tetragonal gallium bismuthide (GaBi) [P4/nmm]; r2SCAN+rVV10; layer strain upon isolation from the bulk: -3.1 %; interlayer distance in the bulk crystal: 5.70 Å; shortest interlayer contact: 3.72 Å